DFT results

1. Ti3N4 in No. 12: a learned potential, harmonic, on a structure that the potential relaxed and DFT didn't ratio of the lowest phonon gap's upper edge to its lower (1 if there is no gap) by a learned potential 1, zero-point energy by a learned potential 78.9 meV per atom, vibrational entropy at 298 K by a learned potential 100.8 J/(mol K)
2. Ba2LaI2Br5 in No. 11: a learned potential, harmonic, on a structure that the potential relaxed and DFT didn't lowest optical phonon at Γ (negative if imaginary) by a learned potential 28 cm⁻¹, highest phonon at Γ without the LO shift by a learned potential 166 cm⁻¹, lowest phonon among the waves that double the cell (negative if imaginary) by a learned potential 16 cm⁻¹, mean phonon frequency by a learned potential 93 cm⁻¹, vibrational entropy at 298 K by a learned potential 472 J/(mol K)
3. Y4MgRh6Ge6 in No. 229: PBEsol, quasi-harmonic to first order, at constant pressure, with the electrons' part, if any heat capacity at constant pressure at 300 K by PBEsol 411 J/(mol K)
4. ordered Hg0.5Zn0.5Se in No. 160: PBEsol lowest optical phonon at the zone centre (negative if imaginary) 29.75 cm⁻¹, mean linear thermal expansion coefficient at 300 K 5.272 10⁻⁶/K, mean Grüneisen parameter at 300 K 0.569, heat capacity at constant pressure at 300 K 48.16 J/(mol K), entropy at 298.15 K 86.34 J/(mol K)
5. AlSiS4 in C2/m: PBEsol, quasi-harmonic to first order, at constant pressure heat capacity at constant pressure at 300 K by PBEsol 126.6 J/(mol K)
6. TiV2B6 in No. 166: PBEsol mean linear thermal expansion coefficient at 300 K 5.226 10⁻⁶/K, mean Grüneisen parameter at 300 K 1.417, heat capacity at constant pressure at 300 K 135.18 J/(mol K), entropy at 298.15 K 88.650 J/(mol K)
7. Ga3P2Sb in No. 156: PBEsol lowest optical phonon at the zone centre (negative if imaginary) 49.60 cm⁻¹, mean linear thermal expansion coefficient at 300 K 5.436 10⁻⁶/K, thermal expansion coefficient across the c axis at 300 K 5.518 10⁻⁶/K, thermal expansion coefficient along the c axis at 300 K 5.274 10⁻⁶/K, mean Grüneisen parameter at 300 K 0.678, heat capacity at constant pressure at 300 K 136.50 J/(mol K)
8. La4Ir3 in I-43d: a learned potential, quasi-harmonic to first order, at constant pressure, on a structure that the potential relaxed and DFT didn't heat capacity at constant pressure at 300 K by a learned potential 173.6 J/(mol K)
9. NaNbSe2 in P63/mmc, element: Nb: a learned potential, harmonic, on a structure that the potential relaxed and DFT didn't ratio of the lowest phonon gap's upper edge to its lower (1 if there is no gap) by a learned potential 1, zero-point energy by a learned potential 35.0 meV per atom, vibrational entropy at 298 K by a learned potential 120.4 J/(mol K), mean frequency of Nb's vibrations by a learned potential 214 cm⁻¹, root-mean-square displacement of Nb along one axis at 298 K by a learned potential 0.066 Å
10. LaMg2 in No. 194: r2SCAN with the coupling to phonons Sommerfeld coefficient γ in r2SCAN 12.74 mJ/(mol K²) [experiment: LaMg2 (Fd-3m): Sommerfeld coefficient = 12.69 mJ/(mol K²)]
11. AlSb: PBEsol mean linear thermal expansion coefficient at 300 K 3.943 10⁻⁶/K, mean Grüneisen parameter at 300 K 0.495, heat capacity at constant pressure at 300 K 45.64 J/(mol K), entropy at 298.15 K 66.52 J/(mol K) [experiment: linear thermal expansion coefficient = 4.88 10⁻⁶/K (zincblende), Grüneisen parameter = 0.6 (high-temperature value, thermal expansion), heat capacity = 11.07 cal/(mol K) (298 K), standard entropy = 64.2 J/(mol K) (298.16 K, low-temperature specific heat)]
12. rutile-type SiO2: PBEsol mean linear thermal expansion coefficient at 300 K 4.182 10⁻⁶/K, mean Grüneisen parameter at 300 K 1.218, heat capacity at constant pressure at 300 K 42.36 J/(mol K), entropy at 298.15 K 24.756 J/(mol K) [experiment: linear thermal expansion coefficient = 8 10⁻⁶/K (stishovite, along a, 291 to 773 K), Grüneisen parameter = 1.35 (stishovite, 298 K), heat capacity = 42.3 J/(mol K) (stishovite), standard entropy = 6.13 cal/(mol K) (stishovite, 298 K)]
13. La2MgNiO6 in No. 148, element: Ni: PBEsol, harmonic ratio of the lowest phonon gap's upper edge to its lower (1 if there is no gap) by PBEsol 1.17, zero-point energy by PBEsol 62.9 meV per atom, vibrational entropy at 298 K by PBEsol 204 J/(mol K), harmonic heat capacity at 298 K by PBEsol 195 J/(mol K), mean frequency of Ni's vibrations by PBEsol 369 cm⁻¹, root-mean-square displacement of Ni along one axis at 298 K by PBEsol 0.060 Å
14. NbSiC2 in P-4m2: PBEsol lowest optical phonon at the zone centre (negative if imaginary) 190.5 cm⁻¹, mean linear thermal expansion coefficient at 300 K 0.419 10⁻⁶/K, mean Grüneisen parameter at 300 K 0.101, heat capacity at constant pressure at 300 K 72.52 J/(mol K), entropy at 298.15 K 72.44 J/(mol K)
15. Ba2Au3Ge5 in No. 115: a learned potential, quasi-harmonic to first order, at constant pressure, on a structure that the potential relaxed and DFT didn't heat capacity at constant pressure at 300 K by a learned potential 249 J/(mol K)
16. ordered BaTa2Se2.5S1.5 in No. 8: PET-MAD, harmonic, at constant volume, on a structure that the potential relaxed and DFT didn't harmonic heat capacity at 298 K by a learned potential 162.4 J/(mol K)
17. AgBiS2 in No. 166: PET-OMAD-S (machine-learned potential) lowest optical phonon at the zone centre (negative if imaginary) 68.69 cm⁻¹, mean linear thermal expansion coefficient at 300 K 23.47 10⁻⁶/K, mean Grüneisen parameter at 300 K 2.488, heat capacity at constant pressure at 300 K 101.24 J/(mol K), entropy at 298.15 K 170.64 J/(mol K) [experiment: AgBiS2 (phase not stated): standard entropy = 166.3 J/(mol K) (298 K, EMF)]
18. SnAs2O7 in No. 5: r2SCAN, quasi-harmonic to first order, at constant pressure, with the electrons' part, if any heat capacity at constant pressure at 300 K by r2SCAN 178 J/(mol K)
19. Mg10O10S in No. 3: a learned potential, harmonic, on a structure that the potential relaxed and DFT didn't ratio of the lowest phonon gap's upper edge to its lower (1 if there is no gap) by a learned potential 1, zero-point energy by a learned potential 74.9 meV per atom, vibrational entropy at 298 K by a learned potential 290 J/(mol K)
20. Al2S3 in R-3c: PBEsol lowest optical phonon at the zone centre (negative if imaginary) 166.4 cm⁻¹, mean linear thermal expansion coefficient at 300 K 8.314 10⁻⁶/K, mean Grüneisen parameter at 300 K 1.232, heat capacity at constant pressure at 300 K 107.90 J/(mol K), entropy at 298.15 K 107.15 J/(mol K) [experiment: Al2S3 (P61): standard entropy = 116.85 J/(mol K) (298 K); Al2S3 (α (hexagonal), P61): heat capacity = 105.06 J/(mol K) (298.15 K, low-temperature calorimetry)]
21. Ba2Cu4O5Br2 in No. 87: PET-OMat, harmonic (on a structure that the potential relaxed and DFT didn't) ratio of the lowest phonon gap's upper edge to its lower (1 if there is no gap) by a learned potential 1.21, zero-point energy by a learned potential 40.0 meV per atom, vibrational entropy at 298 K by a learned potential 434 J/(mol K), harmonic heat capacity at 298 K by a learned potential 287 J/(mol K)
22. B2 RhBe: r2SCAN, harmonic ratio of the lowest phonon gap's upper edge to its lower (1 if there is no gap) by r2SCAN 1.65, zero-point energy by r2SCAN 54.8 meV per atom, vibrational entropy at 298 K by r2SCAN 44.2 J/(mol K)
23. K2PdSe4 in C2/m, element: K: a learned potential, harmonic, on a structure that the potential relaxed and DFT didn't ratio of the lowest phonon gap's upper edge to its lower (1 if there is no gap) by a learned potential 1.15, zero-point energy by a learned potential 24.6 meV per atom, vibrational entropy at 298 K by a learned potential 286.3 J/(mol K), mean frequency of K's vibrations by a learned potential 109 cm⁻¹, root-mean-square displacement of K along one axis at 298 K by a learned potential 0.177 Å
24. AlIn3P4 in P-43m: PET-OMAD-S (machine-learned potential) mean linear thermal expansion coefficient at 300 K 3.700 10⁻⁶/K, mean Grüneisen parameter at 300 K 0.499, heat capacity at constant pressure at 300 K 177.92 J/(mol K), entropy at 298.15 K 238.40 J/(mol K)
25. HoMgO3 in Pnma, element: O: r2SCAN, harmonic, at constant volume harmonic heat capacity at 298 K by r2SCAN 101.0 J/(mol K)
26. CaZnSbH in No. 129: r2SCAN, quasi-harmonic to first order, at constant pressure, with the electrons' part, if any heat capacity at constant pressure at 300 K by r2SCAN 82.4 J/(mol K)
27. K4BeP2 in R-3m: PET-OMAD-S (machine-learned potential) lowest optical phonon at the zone centre (negative if imaginary) 48.53 cm⁻¹, mean linear thermal expansion coefficient at 300 K 29.53 10⁻⁶/K, thermal expansion coefficient across the c axis at 300 K 38.77 10⁻⁶/K, thermal expansion coefficient along the c axis at 300 K 11.04 10⁻⁶/K, mean Grüneisen parameter at 300 K 1.296, heat capacity at constant pressure at 300 K 166.18 J/(mol K)
28. Rb4BeP2 in No. 166: r2SCAN+rVV10, quasi-harmonic to first order, at constant pressure heat capacity at constant pressure at 300 K by r2SCAN 165.2 J/(mol K)
29. MgCl2 in No. 205: r2SCAN, harmonic ratio of the lowest phonon gap's upper edge to its lower (1 if there is no gap) by r2SCAN 1, zero-point energy by r2SCAN 35.0 meV per atom, vibrational entropy at 298 K by r2SCAN 90.3 J/(mol K), harmonic heat capacity at 298 K by r2SCAN 69.3 J/(mol K) [experiment: MgCl2 (chloromagnesite, R-3m): heat capacity = 71.38 J/(mol K) (298 K); MgCl2 (rhombohedral, R-3m): standard entropy = 89.6 J/(mol K) (298 K)]
30. ordered Hf0.5Zr0.5 in No. 62: PET-OMAD, quasi-harmonic to first order, at constant pressure (on a structure that the potential relaxed and DFT didn't) heat capacity at constant pressure at 300 K by a learned potential 24.5 J/(mol K)
31. BaMg2P2 in No. 164: PBEsol entropy at 298.15 K 145.65 J/(mol K)
32. L12 La3In in No. 221: PBEsol, harmonic ratio of the lowest phonon gap's upper edge to its lower (1 if there is no gap) by PBEsol 1, zero-point energy by PBEsol 13.1 meV per atom, vibrational entropy at 298 K by PBEsol 214.8 J/(mol K)